Compound & Symmetry & Case & Functional & Average phonon linewidth-to-frequency ratio at 300 K from the Boltzmann transport equation with r2SCAN [%] \\
\hline
trigonal BaAg$_2$S$_2$ & P-3m1, trigonal & temperature: 300 & Boltzmann equation in r2SCAN & 12.6 \\
monoclinic Cs$_2$NaTaO$_4$ & P2$_1$/m, monoclinic & temperature: 300 & Boltzmann equation in r2SCAN & 13.2 \\